Computed values

According to SOGGA11, LuFe2O4 in R-3m has a cell volume (hexagonal axes, 21 atoms) of 263.8 Å³ and a volume per atom of 12.56 Å³. At the r²SCAN level, tetragonal NiBe<sub>2</sub> in P4/mmm shows a unit cell volume of 50.64 Å³, a number of formula units Z of 2 and a volume per atom of 8.440 Å³. According to vdW-DF-cx, tetragonal BSnN<sub>2</sub>Cl in I-4m2 has a unit-cell volume (Z = 2) of 138.1 Å³. At the r²SCAN level, BaPdIn in C2/m shows a cell volume V (Z = 4) of 352.3 Å³. At the BLYP level, YZn5 in F-43m shows a unit cell volume (24 atoms) of 458.7 Å³ and a volume per atom of 19.11 Å³. According to CHGNet 0.3.0 (machine-learned potential), tetragonal Ga<sub>2</sub>AlN<sub>3</sub> in I-4m2 has a unit cell volume (Z = 2) of 136.1 Å³. According to OFR2, NbAl3CN3 in P3m1 has a unit cell volume (8 atoms) of 75.70 Å³. According to LDA, trigonal Nb<sub>3</sub>MoS<sub>7</sub>Se in P3m1 has a conventional cell volume of 220.3 Å³, a number of formula units Z of 1 and a volume per atom of 18.36 Å³. At the PBEsol level, IrRh in R-3m shows a cell volume V (hexagonal axes) of 82.60 Å³ and a number of formula units Z of 3. According to PBE, body-centered cubic Li has a unit cell volume of 40.76 Å³ and a number of atoms in the cell of 2. At the PBEsol level, Al2PAs in Cm shows a unit-cell volume (24 atoms) of 520.9 Å³. According to r2SCAN+rVV10, trigonal SrPbTeO<sub>6</sub> in P312 has a cell volume (9 atoms) of 135.3 Å³ and a volume per atom of 15.03 Å³.